compound & space group & theory & electronic specific-heat coefficient γ [mJ/(mol K²)] \\
\hline
Sc2Co3Ir & R-3m & PBEsol+DMFT & 17.730 \\